Computed values

Compound & Space group & Method & Refractive index at long wavelengths & Electronic permittivity & Refractive index at 589 nm & Birefringence at long wavelengths & Birefringence at 589 nm & Onset of direct absorption at 1 per μm [eV] \\
\hline
FrPbCl₃ & P4/mbm & r2SCAN shifted to the HSE06 gap with spin–orbit coupling & 1.99 & 3.96 & 2.15 & 0.032 & 0.063 & 1.82 \\
NiRuSe₄ & P2₁/c & r2SCAN shifted to the HSE06 gap & 3.89 & 15.1 & 4.74 & 0.198 & 0.357 & 1.09 \\